* In4S3 (#58): SevenNet-0 (machine-learned potential) unit cell volume (28 atoms) 753.2 Å³
* Y3Sc3RhPb2 (P-62m): optPBE-vdW cell volume 231.1 Å³, number of atoms in the cell 9